At the DFT-PBEsol level, GeZr3O8 (Pmmm) shows a conventional cell volume (12 atoms) of 125.2 Å³. At the DFT-r2SCAN level, LiMn2H4 (Fd-3m) shows a conventional cell volume (56 atoms) of 434.6 Å³. According to DFT (LDA), LaFeO3 (Pm-3m) has a conventional cell volume (5 atoms) of 53.24 Å³. At the DFT-r2SCAN level, In5PBi2Sb2 (C2/m) shows a conventional cell volume (Z = 2) of 566.6 Å³. At the DFT-PBE level, NbW2Mo2 (Cm) shows a conventional cell volume (Z = 2) of 162.8 Å³. At the DFT-r2SCAN level, Sr3AsN (Pnma) shows a conventional cell volume of 527.2 Å³ and a number of formula units Z of 4. According to DFT-PBE, Ba4SnPb3S8 (P1) has a conventional cell volume of 503.8 Å³ and a number of atoms in the cell of 16. At the PET-MAD-S 1.6 (machine-learned potential) level, Be2SiCN4 (I2_12_12_1) shows a conventional cell volume (32 atoms) of 238.9 Å³. At the EAM (force field) level, Zr4PdAg (P4/mmm) shows a conventional cell volume (6 atoms) of 127.2 Å³ and a volume per atom of 21.20 Å³. At the DFT-r2SCAN level, Y2RhIn (P4/mmm) shows a conventional cell volume of 93.48 Å³, a number of formula units Z of 1 and a volume per atom of 23.37 Å³. According to PET-MAD-S 1.6 (machine-learned potential), InSc3N4 (Pmm2) has a conventional cell volume (8 atoms) of 109.5 Å³. At the DFT-r2SCAN level, MgGa2P2 (P6_3/mmc) shows a conventional cell volume (10 atoms) of 192.2 Å³.